DFT results

Heusler ScPd2Al (Fm-3m) (on the lattice of ScPd2Ga) was studied in PBEsol, where its mean NN distance equals 2.726 Å and its average Al-site bond length (8 nearest neighbors) equals 2.726 Å.

the Sr-Pd compound SrPd (#63) (at the lattice parameters of LaPd) was studied in PBEsol, where its mean NN distance equals 2.920 Å and its average Sr-site bond length (7 nearest neighbors) equals 3.092 Å.

Within PBEsol, the Ti-Ru compound TiRu (#221) (at the lattice parameters of ZrRu) is found to have a mean NN distance of 2.799 Å and an average Ti-site bond length (8 nearest neighbors) of 2.799 Å.

Within PBEsol, the In-Ni compound In2Ni (#140) (at the lattice parameters of Zr2Ni) is found to have a mean NN distance of 2.666 Å and an average In-site bond length (15 nearest neighbors) of 3.120 Å.

Within r2SCAN, NbTi3CN3 (#99) (at the lattice parameters of Ti3HfCN3) is found to have a mean NN distance of 2.134 Å and an average Nb-site bond length (6 nearest neighbors) of 2.190 Å.

the W-Rh-Co compound WRhCo2 (#123) (at the lattice parameters of TaRhCo2) was studied in PBEsol, where its mean NN distance equals 2.599 Å and its average W-site bond length (12 nearest neighbors) equals 2.606 Å.

CdIn2Se4 (I-4) (on the lattice of CdGa2Se4) was studied in PBEsol, where its mean NN distance equals 2.568 Å and its average In-site bond length (4 nearest neighbors) equals 2.569 Å.

Within PBEsol, GeSi15 (#156) (sheared by +2.4% between the [0001] and [11-20] axes) is found to have a mean NN distance of 2.349 Å, a smallest first-neighbour distance of germanium of 2.364 Å and a largest Ge–ligand distance in the first coordination shell of 2.408 Å.

Within PBEsol, the (11-20) surface of KNaI2 (R-3m) (7.1 Å film) is found to have a mean NN distance of 3.209 Å, a film thickness t from the outermost nuclear positions of 4.982 Å and a smallest interatomic separation of 3.115 Å.

Within PBEsol, NbTa2C3 (niobium tantalum carbide) (#164) (at the lattice parameters of HfTa2C3) is found to have a mean NN distance of 2.238 Å and an average Nb-site bond length (6 nearest neighbors) of 2.257 Å.

RuAl (ruthenium aluminide) (#221) (at the lattice parameters of NiAl) was studied in PBEsol, where its mean NN distance equals 2.478 Å and its average Ru-site bond length (8 nearest neighbors) equals 2.478 Å.

MgZnO2 (magnesium zinc oxide) (#156) (+4.5% strain along the [0001] axis, no transverse cell relaxation) was studied in PBEsol, where its mean NN distance equals 1.999 Å, its smallest first-neighbour distance of oxygen equals 1.988 Å and its largest O–ligand distance in the first coordination shell equals 2.028 Å.